Pd₃Ti₄Si₄ (space group Pm) by r2SCAN, from the Fermi surface -> mean plasma frequency 1.24 eV
Rh₅ScGe₃ (space group P6₃/m) by r2SCAN meta-GGA -> formation enthalpy -0.69 eV per atom
Cs₂RbKO₄ (space group P6̄m2) by HSE06 hybrid DFT -> theoretical minimum direct band gap 3.47 eV
(112̄0) Al₄RhCo surface (space group R3̄m), t_film = 6.1 Å by DFT (PBE) -> electronic density of states near the Fermi level (within about 0.2 eV) 0.596 states/eV per atom
Ca₂Ba₂CTe₂ (space group I4/mmm) by r2SCAN+rVV10 -> calculated density 4.62 g/cc, decomposition energy (negative if stable) 135 meV atom⁻¹, E_coh per atom 4.22 eV per atom, D(EF) 0.17 per eV per atom
TiSiC₂ (space group P4̄m2), (110) in-plane biaxial strain of -1% by DFT (PBEsol) -> cell parameter a 3.173 Å, unit-cell edge length c 9.135 Å, calculated density 3.612 g/cc, mean nearest-neighbour distance 1.933 Å, shortest Si–X distance (X in the first shell) 1.894 Å, d_max from Si to its first coordination shell 1.917 Å
SrNiN (space group Pnma) by r2SCAN+rVV10 -> calculated density 5.04 g/cc, decomposition energy (negative if stable) 45 meV atom⁻¹, E_coh per atom 4.51 eV per atom
PtZrSi (space group Pnma) by r2SCAN+D4 -> formation enthalpy -1.25 eV per atom